Q: What does r2SCAN+U give for Ac2FeSbO7 [Imma]?
A: The energy above the convex hull is 97 meV/atom, the mass per unit volume is 7.85 g/cm^3 and the formation energy per atom including spin-orbit coupling is -2.663 eV per atom.

Task: estimate the r²SCAN result for glassy silicon zirconium germanium oxide (Si0.61Zr0.21Ge0.18O2) (remark: a learned potential made the glass).
Answer: low-frequency dielectric constant 6.362

Task: estimate the r²SCAN result for orthorhombic BiCu2O6As [Pnma, No. 62].
Answer: constant-volume specific heat (Cv, 298 K) 0.379 kJ/(kg K)

Q: What does r2SCAN+rVV10 give for triclinic PuHg2TlBr8 [P-1, No. 2]?
A: The layer exfoliation energy is 12.8 meV/Å^2, the energy of exfoliation is 70 meV/atom and the monolayer E_vac − E_VBM is 5.82 eV.

Q: What does r2SCAN with HSE06 band edges give for Cl_O in monoclinic VNaO2F2 [P21, No. 4] (2a site at (0.22, 0.04, 0.56)) (remark: further charges may be stable)?
A: The charge-state transition level (+/0) referenced to the VBM is 2.56 eV and the charge-state transition level (+/0) under the CBM is 1.30 eV.

Q: What does r2SCAN+U give for monoclinic PuKRb2F6 [C2/m, No. 12]?
A: The energy above the convex hull is 37 meV/atom and the mass per unit volume is 4.50 g/cm^3.

Q: What does r2SCAN+rVV10 give for triclinic IrPb15Te24 [P1, No. 1]?
A: The formation energy from the elements is -0.28 eV per atom.

Task: estimate the r2SCAN+rVV10 shifted to the HSE06 gap result for orthorhombic BSF [Amm2, No. 38].
Answer: calculated E_onset − Eg 0.37 eV, direct absorption edge (α = 10 μm⁻¹) 3.98 eV, direct absorption coefficient at 589 nm 0.00 per μm and theoretical maximum power conversion efficiency of a 0.5 μm thick solar cell from direct absorption 0.0 %

Q: What does r2SCAN+U+rVV10 give for rhombohedral In3MnNa3Cl8 [R-3m, No. 166]?
A: The energy above the convex hull is 51 meV/atom and the mass per unit volume is 3.10 g/cm^3.

Q: What does HSE give for rock-salt erbium antimonide [Fm-3m, No. 225]?
A: The Seebeck coefficient α at 300 K without doping is -5 uV/K, the Seebeck coefficient α at 600 K without doping is -9 uV/K and the Seebeck coefficient α at 900 K without doping is -13 uV/K.

Task: estimate the r2SCAN with HSE06 band edges result for O on F's site in CsSbF4 [Pbam] (site 4h at 0.16 0.1 0.5, in the growth that favours it most).
Answer: E_form (EF at midgap) 0.91 eV

Q: What does r²SCAN give for triclinic Ag9Si2O11N [P1, No. 1]?
A: The avg. Bader vol. (Ag) is 18.4 Å3, the avg. Bader vol. (Si) is 2.8 Å3, the avg. Bader vol. (N) is 5.6 Å3 and the avg. Bader vol. (O) is 12.9 Å3.

Q: What does r2SCAN+rVV10 give for orthorhombic SrCaGe (100) deposited on monoclinic TiS3 (10-1)?
A: The ideal work of separation is 1.57 J/m2, the minimum distance across the interface d_min is 2.36 Å and the interface dipole barrier is -2.40 eV.

Task: estimate the r²SCAN result for Zn3As2O6 [P21/c].
Answer: B0 33 GPa

Task: estimate the r²SCAN result for LaOsGe3 [I4mm].
Answer: formation energy from the elements -0.56 eV per atom

Task: estimate the PBE0 result for monoclinic SnZnAg2STe3 [Cm, No. 8] ((001) biaxial strain, ε∥ = +2%, ε⊥ = 0).
Answer: calculated minimum direct energy gap 0.990 eV